When tetragonal ErCoC (P42/mmc, No. 131) is calculated with MACE-MPA-0 (machine-learned potential), the cell volume V (6 atoms) is 88.02 Å³.
We ran GGA-PBEsol on monoclinic Sr2Hf2ZrO8 (C2/m, No. 12) and found that its cell volume V is 390.0 Å³ and its number of atoms in the cell is 26.
When rhombohedral Sc3AlHf3O12 (R3, No. 146) is calculated with GGA-PBE, the cell volume V (hexagonal axes, 57 atoms) is 643.0 Å³.
When TiO2(B) (C2/m, No. 12) is calculated with Buckingham (force field), the cell volume V (Z = 8) is 286.5 Å³ and the volume per atom is 11.94 Å³.
We ran r²SCAN on SrAgP (I41md) and found that its cell volume V (12 atoms) is 284.2 Å³.
We ran MACE-MPA-0 (machine-learned potential) on monoclinic Ga4Al4N2As5P (Cm, No. 8) and found that its cell volume V (Z = 2) is 622.4 Å³.
When tetragonal Ti4GeSi7 (P4mm, No. 99) is calculated with rev-vdW-DF2, the cell volume V is 174.3 Å³ and the number of formula units Z is 1.
We ran MS1 on monoclinic ZrMoWO8 (Cm, No. 8) and found that its cell volume V is 373.8 Å³, its number of atoms in the cell is 22 and its volume per atom is 16.99 Å³.
When orthorhombic Ga4Al3Sb2As5 (Imm2, No. 44) is calculated with r²SCAN, the cell volume V is 686.6 Å³ and the number of formula units Z is 2.
When hexagonal TiSiC2 (P63mc, No. 186) is calculated with PET-MAD-S 1.6 (machine-learned potential), the cell volume V is 93.94 Å³ and the number of atoms in the cell is 8.
When skutterudite Sn3Ir2Se3 (R-3, No. 148) is calculated with r²SCAN, the cell volume V (hexagonal axes, 96 atoms) is 2202 Å³.
We ran r2SCAN+D3(BJ) on rhombohedral TlGaSeTe (R3m, No. 160) and found that its cell volume V (hexagonal axes, 12 atoms) is 363.0 Å³ and its volume per atom is 30.25 Å³.
We ran WC on tetragonal CdGa2Se4 (P-42m, No. 111) and found that its cell volume V is 177.2 Å³, its number of atoms in the cell is 7 and its volume per atom is 25.32 Å³.
When ScNi2 (Fd-3m) is calculated with AM05, the cell volume V is 316.3 Å³ and the number of formula units Z is 8.
When rhombohedral NiZnSn2O6 (R3, No. 146) is calculated with r²SCAN, the cell volume V (hexagonal axes) is 337.1 Å³ and the number of formula units Z is 3.
When RbKSc2Sb2O (I4mm) is calculated with r²SCAN, the cell volume V is 383.0 Å³, the number of formula units Z is 2 and the volume per atom is 27.36 Å³.
When In2SeS2 (I41/amd) is calculated with r²SCAN, the cell volume V (Z = 16) is 1973 Å³ and the volume per atom is 24.66 Å³.
We ran GGA-PBEsol on orthorhombic InGa3AsSb3 (Amm2, No. 38) and found that its cell volume V is 455.8 Å³, its number of atoms in the cell is 16 and its volume per atom is 28.49 Å³.
We ran r²SCAN on trigonal CdPb3Zn4Se8 (P3m1, No. 156) and found that its cell volume V is 456.9 Å³ and its number of formula units Z is 1.
When orthorhombic CuPtPSe2 (Cmc21, No. 36) is calculated with r2SCAN+rVV10, the cell volume V (20 atoms) is 366.4 Å³.
When monoclinic Li2BiSbTe4 (P2/m, No. 10) is calculated with r²SCAN, the cell volume V is 234.4 Å³ and the number of atoms in the cell is 8.
When tetragonal InAlPBi (P-4m2, No. 115) is calculated with DFT-LDA, the cell volume V is 219.0 Å³, the number of formula units Z is 2 and the volume per atom is 27.37 Å³.
When monoclinic LiRh2AsO6 (C2/m, No. 12) is calculated with r²SCAN, the cell volume V is 224.2 Å³, the number of atoms in the cell is 20 and the volume per atom is 11.21 Å³.
We ran DFT-LDA on Na2S (P63/mmc) and found that its cell volume V (6 atoms) is 113.2 Å³.